Calculated properties

- antifluorite lithia: r²SCANh calculated minimum vertical band gap 7.054 eV
- LiAuS (#70): r²SCAN phonon free energy at 50 K 35 meV per atom, phonon free energy at 100 K 29 meV per atom, phonon free energy at 200 K 8 meV per atom, phonon free energy at 298 K -24 meV per atom, phonon free energy at 600 K -162 meV per atom, phonon free energy at 1000 K -405 meV per atom
- RbCuH2F8 (C2/m): r²SCAN calculated minimum direct band gap 1.15 eV
- ZrPtGe(210) (#62), outermost layer Ge, subsurface Zr: r²SCAN mean of the two principal surface stresses (tension positive) 2.2 N/m
- La₂YC₆ (#12): r²SCAN daylight transmission at 10 nm thickness 86 %, width of the photon-energy range with hyperbolic dispersion 0.00 eV, interband ε2 averaged over 800–2500 nm 4.8
- Pt₃Bi₂Sb₂ (#14): r²SCAN resistivity–mean free path product along the worst axis 26.9 ×10⁻¹⁶ Ω m²
- Zr2PtPdGa2 (P-6m2): optB88-vdW D(E) averaged from about 0.2 eV below to about 0.2 eV above EF 0.570 states/eV per atom
- NiSb₃O₆ (#2): r²SCAN+U+rVV10 atomic volume 14.4 Å³ per atom
- In₃AsSe₃ (#8), V_As defect, in the growth that favours it most: r²SCAN+rVV10 with HSE06 band edges (remark: further charges may be stable) formation energy (EF = Eg/2) 1.80 eV
- BaMgSnSb₂ (#36): r²SCAN+rVV10 resistivity–mean free path product along the worst axis 297 ×10⁻¹⁶ Ω m²
- SnSbO4 (Cmmm): r²SCAN bulk-to-shear modulus ratio 2.30, P-wave velocity VP 6.68 km s⁻¹, transverse elastic wave velocity vt 3.50 km s⁻¹, average elastic wave velocity vm 3.92 km s⁻¹, Debye temperature (ΘD) 499 K, κL,min 1.4 W/m·K
- Y₂Sb (#139): r²SCAN+rVV10 plasma energy 2.79 eV, √⟨v_F²⟩ 3.15 ×10⁵ m/s, ρ·λ 22.1 ×10⁻¹⁶ Ω m², lowest Drude plasma frequency 2.19 eV, highest plasma frequency ωp in any direction 3.05 eV, ρ × λ (best axis) 19.6 ×10⁻¹⁶ Ω m²